First-principles data

r²SCAN+rVV10 run on CaMgAg2Bi2 (P21/m) finished: cell volume (12 atoms) = 298.2 Å³
SCAN+rVV10 run on yttrium hafnium nitride YHfN2 (R-3m) finished: cell volume (hexagonal axes, Z = 3) = 152.1 Å³
LAK run on intermetallic ScTi5 (P-62m) finished: cell volume (6 atoms) = 114.4 Å³, volume per atom = 19.06 Å³
AM05 run on intermetallic LiNi3Cu3Ga (Amm2) finished: cell volume = 178.7 Å³, number of formula units Z = 2, volume per atom = 11.17 Å³
r²SCAN run on CsCa(N3)3·H2O (P-1) finished: cell volume = 423.4 Å³, number of formula units Z = 2
PBE run on vacancy-ordered double perovskite rubidium hexaiodostannate(IV) (P4/mnc) finished: cell volume (18 atoms) = 826.9 Å³, volume per atom = 45.94 Å³
PBE+D3(BJ) run on Janus PtSSe (P3m1) finished: cell volume (3 atoms) = 55.24 Å³
GAM run on SiS2 (Fdd2) finished: cell volume (Z = 24) = 1863 Å³
r²SCAN run on BeTe (beryllium telluride) (P4_2/mnm) finished: cell volume = 190.6 Å³, number of formula units Z = 4, volume per atom = 23.83 Å³
r²SCAN+U run on K5Ni6O12 (P1) finished: cell volume (23 atoms) = 348.7 Å³, volume per atom = 15.16 Å³
PBEsol run on V2CAs MAX phase finished: cell volume = 92.35 Å³, number of formula units Z = 2
rev-vdW-DF2 run on Ga2AlN2P (P6_3mc) finished: cell volume (12 atoms) = 170.2 Å³
optB88-vdW run on Ir7Rh2 (P-31m) finished: cell volume (9 atoms) = 130.9 Å³
r²SCAN+rVV10 run on YCl2F (Immm) finished: cell volume = 194.9 Å³, number of formula units Z = 2
r²SCAN+U run on rubidium neptunium oxide Rb3NpO4 (P2/c) finished: cell volume = 321.0 Å³, number of atoms in the cell = 16
LDA run on Nowotny–Juza lithium zinc nitride finished: cell volume (Z = 4) = 110.3 Å³
r²SCAN run on intermetallic W2Ru4IrPt (P1) finished: cell volume (24 atoms) = 341.7 Å³
CHGNet 0.3.0 (machine-learned potential) run on hexagonal trilithium phosphide finished: cell volume = 119.0 Å³, number of formula units Z = 2, volume per atom = 14.88 Å³
r²SCAN+rVV10 run on MnVSe3F (P1) finished: cell volume = 727.9 Å³, number of atoms in the cell = 36
PET-MAD-S 1.6 (machine-learned potential) run on Ca2PF (Pmmn) finished: cell volume = 171.0 Å³, number of formula units Z = 2
r²SCAN+rVV10 run on epsilon-gallium monotelluride (P-6m2) finished: cell volume = 242.2 Å³, number of formula units Z = 4
SCAN run on SbSiTe3 (R-3) finished: cell volume (hexagonal axes, 30 atoms) = 1003 Å³
rVV10 run on manganese nickel palladium oxide MnNiPdO6 (P312) finished: cell volume = 97.55 Å³, number of formula units Z = 1, volume per atom = 10.84 Å³
r²SCAN run on vanadium tungsten boride VW2B4 (Immm) finished: cell volume = 130.1 Å³, number of atoms in the cell = 14, volume per atom = 9.290 Å³
optB86b-vdW run on tin arsenide Sn2As3 (R-3m) finished: cell volume (hexagonal axes, Z = 3) = 353.7 Å³
PBEsol run on FeInF6 (R-3) (remark: not the ground state; doubtful: two programs disagree under PBEsol) finished: cell volume (hexagonal axes, Z = 3) = 339.1 Å³
r²SCAN run on ZnInAl4As5Te (Pmn2_1) finished: cell volume (Z = 2) = 589.9 Å³
r²SCAN+rVV10 run on LiAlSiTe4 (I-4) finished: cell volume (Z = 2) = 427.1 Å³, volume per atom = 30.51 Å³
HSE06 run on Cd2GeSe4 (I-4) finished: cell volume (Z = 2) = 383.8 Å³, volume per atom = 27.41 Å³
r²SCAN run on Sr9Pb3Cu6Sn6Sb2Se32 (R3) finished: cell volume (hexagonal axes, Z = 3) = 4865 Å³
r²SCAN run on nickel iridium antimonide Ni3IrSb8 (P2/m) finished: cell volume = 259.0 Å³, number of atoms in the cell = 12
r²SCAN run on ytterbium iridium boride YbIr3B2 (P6/mmm) finished: cell volume (Z = 1) = 79.38 Å³